{"formula": "Cd1 Mg1 Ni4 O8", "sg": "F-43m", "xc": "PBE", "remark": "another spin order may be lower", "total spin moment [μB per formula unit]": 3.98}
{"formula": "Mn1 Ni2 Rh5", "sg": "I4/mmm", "xc": "r2SCAN", "total magnetic moment [μB/formula unit]": 0.6}